Mn6GeSi [P4/mmm] | r²SCAN | magnetic moment per atom: 0.28 μ_B/atom
Cs2WCl4F2 [C2/m] | r2SCAN+U+rVV10 | closest W–F contact distance: 1.94 Å | closest W–Cl contact distance: 2.42 Å | closest Cs–F contact distance: 3.02 Å